[r2SCAN] Ca-La-Ce-Zn compound CaLaCeZn (space group I4/mmm, no. 139) (remark: doubtful): cell volume V = 528.7 Å³, number of formula units Z = 4
[PBEsol] NbMo3WAl (space group Cm): cell volume V = 187.9 Å³, number of atoms in the cell = 12
[r2SCAN] MnSiN₂ (manganese silicon nitride) (space group I-42d, no. 122): cell volume V = 169.0 Å³, number of atoms in the cell = 16, volume per atom = 10.56 Å³
[r2SCAN+U] NiTeO3 (space group Pnma): cell volume V = 234.8 Å³, number of atoms in the cell = 20
[r2SCAN+U] barium nickel actinium oxide BaNiAc₂O₅ (space group Immm, no. 71): cell volume V = 298.6 Å³, number of atoms in the cell = 18
[r2SCAN] V-Cr-Ru compound V₆Cr₅Ru (space group Immm, no. 71): cell volume V = 307.9 Å³, number of formula units Z = 2
[PBE] Ta-Au compound Ta₂Au (space group I4/mmm, no. 139): cell volume V = 108.8 Å³, number of formula units Z = 2, volume per atom = 18.13 Å³
[PBE+U] Cu₂OSe (space group P-6m2, no. 187): cell volume V = 53.73 Å³, number of atoms in the cell = 4, volume per atom = 13.43 Å³
[HSE06] La-Zn-Al-Ga compound La₂Zn₄AlGa₃ (space group C222, no. 21): cell volume V = 397.5 Å³, number of formula units Z = 2, volume per atom = 19.88 Å³
[r2SCAN+U] Ba₃Mn₂O₈ (barium manganate(V)) (space group R-3m, no. 166): cell volume V (hexagonal axes) = 607.2 Å³, number of formula units Z = 3
[PBEsol+D3] chalcopyrite silver indium telluride: cell volume V (16 atoms) = 507.1 Å³
[r2SCAN] Mg23Sb3N3 (space group P4mm): cell volume V = 1116 Å³, number of atoms in the cell = 58
[PBE] Li-Ag-Al compound Li₂AgAl (space group F-43m, no. 216): cell volume V = 254.8 Å³, number of atoms in the cell = 16
[r2SCAN] calcium vanadium platinum germanide Ca₂VPt₄Ge₃ (space group P-4m2, no. 115): cell volume V = 183.8 Å³, number of formula units Z = 1
[r2SCAN] copper lead fluoride CuPbF₆ (space group R-3, no. 148): cell volume V (hexagonal axes) = 339.6 Å³, number of atoms in the cell = 24
[PBEsol] 3C-silicon carbide (space group F-43m, no. 216): cell volume V (Z = 4) = 82.69 Å³
[r2SCAN+U] silver chromium oxide AgCrO₄ (space group Cmcm, no. 63): cell volume V = 339.6 Å³, number of atoms in the cell = 24
[r2SCAN] K₅PO₄F₂ (space group Amm2, no. 38): cell volume V (Z = 2) = 427.7 Å³
[WC] AgGaSe2 (space group P42/m): cell volume V (Z = 2) = 237.6 Å³, volume per atom = 29.70 Å³
[r2SCAN] Ag₄S₃O₃ (space group P1, no. 1): cell volume V (Z = 1) = 167.8 Å³
[r2SCAN] alpha-quartz BeF2 (space group P3121): cell volume V = 97.02 Å³, number of formula units Z = 3, volume per atom = 10.78 Å³
[r2SCAN] sodium ruthenium fluoride NaRuF₆ (space group R-3, no. 148): cell volume V (hexagonal axes, 24 atoms) = 349.4 Å³, volume per atom = 14.56 Å³
[r2SCAN] Y3AuN (space group Cmcm): cell volume V = 430.2 Å³, number of formula units Z = 4, volume per atom = 21.51 Å³
[PBEsol] MgO (magnesia) (space group P6₃mc, no. 186): cell volume V (Z = 4) = 95.59 Å³